Simulation summary

* Cs2RbNpCl6 (P21/c): r²SCAN+U energy above hull 9 meV/atom, density 3.48 g/cm³
* La2NiPuO8 (P-1): r²SCAN+U energy above hull 130 meV/atom, density 6.92 g/cm³, formation energy with spin-orbit coupling -2.731 eV/atom
* CaSn2O4 (Imma): r2SCAN energy above hull 119 meV/atom, cohesive energy 4.92 eV/atom, density 5.27 g/cm³, formation energy with spin-orbit coupling -2.060 eV/atom
* Pb2LaAgS4 (Cmcm): r²SCAN+rVV10 energy above hull 62 meV/atom, cohesive energy 4.34 eV/atom, density 6.60 g/cm³, formation energy with spin-orbit coupling -1.042 eV/atom
* GeSbSe2I (C2/m): r²SCAN+rVV10 energy above hull 55 meV/atom, cohesive energy 3.00 eV/atom, density 5.62 g/cm³, formation energy with spin-orbit coupling -0.253 eV/atom
* KCuHfSe2S (Cmcm): r2SCAN energy above hull 0.0 meV/atom, cohesive energy 4.55 eV/atom, density 5.71 g/cm³, formation energy with spin-orbit coupling -1.360 eV/atom
* CdGeN2 (I-42d): r2SCAN energy above hull 10 meV/atom, cohesive energy 3.73 eV/atom, density 6.78 g/cm³
* Sr2CuO2(CO3) (I4/m): r2SCAN energy above hull 23 meV/atom, cohesive energy 5.46 eV/atom, density 4.81 g/cm³